orthorhombic strontium hafnate (001)/rhombohedral barium titanate (112̄0) | r2SCAN+rVV10 | work of separation W_sep: 3.13 J/m^2 | minimum distance across the interface d_min: 1.92 angstrom | interface dipole potential step ΔV: 0.367 eV
AlB2-type yttrium disilicide (112̄0)/β-W(111) | r2SCAN+rVV10 | work of separation W_sep: 4.24 J/m^2 | minimum distance across the interface d_min: 2.43 angstrom | contact potential difference: -0.64 eV
rhombohedral bismuth telluride (0001)/rhombohedral SmSI(0001) | r2SCAN+rVV10 | work of separation W_sep: 0.226 J/m^2 | minimum distance across the interface d_min: 4.11 angstrom | interface dipole potential step ΔV: 0.213 eV
I41/amd Sn(101) on P-6m2 WC(11-20), fit 2 | r2SCAN+rVV10 | work of separation W_sep: 2.60 J/m^2 | minimum distance across the interface d_min: 2.18 angstrom | contact potential difference: -0.326 eV
P63/mmc Ti(10-10) on P21/c ZrO2(110) | r2SCAN+rVV10 (remark: this method failed a lab check: work of separation) | work of separation W_sep: 2.77 J/m^2
orthorhombic Ba₂ZnBi₂(010)/tetragonal copper gallium diselenide (101) | r2SCAN+rVV10 | work of separation W_sep: 0.672 J/m^2 | minimum distance across the interface d_min: 2.86 angstrom | interface dipole potential step ΔV: -1.89 eV
tetragonal Ta₄N₅(100)/bcc tungsten(110), lattice match 2 | r2SCAN+rVV10 | work of separation W_sep: 3.94 J/m^2 | minimum distance across the interface d_min: 2.14 angstrom | contact potential difference: -1.53 eV
wurtz-stannite Cu₂HgSiSe₄(110)/triclinic HZO(101) [baddeleyite (-101)] | r2SCAN+rVV10 | work of separation W_sep: 0.55 J/m^2 | minimum distance across the interface d_min: 1.95 angstrom | interface dipole potential step ΔV: -0.06 eV
Pnma YF3(010) on Fd-3m La2Zr2O7(110) | r2SCAN+rVV10 | work of separation W_sep: 0.74 J/m^2 | minimum distance across the interface d_min: 2.19 angstrom | interface dipole potential step ΔV: 1.00 eV
aragonite-type lanthanum borate (011)/palmierite-type Ba₃P₂O₈(0001) | r2SCAN+rVV10 | work of separation W_sep: 1.06 J/m^2 | minimum distance across the interface d_min: 2.56 angstrom | interface dipole potential step ΔV: 0.33 eV
zircon-type zirconium silicate (110)/cubic barium stannate (100) | r2SCAN+rVV10 | work of separation W_sep: 1.07 J/m^2 | minimum distance across the interface d_min: 2.00 angstrom | interface dipole potential step ΔV: 1.52 eV
tetragonal BaHfN₂(001)/tetragonal barium calcium tungstate (001) | r2SCAN+rVV10 | work of separation W_sep: 2.54 J/m^2 | minimum distance across the interface d_min: 2.04 angstrom | interface dipole potential step ΔV: -1.89 eV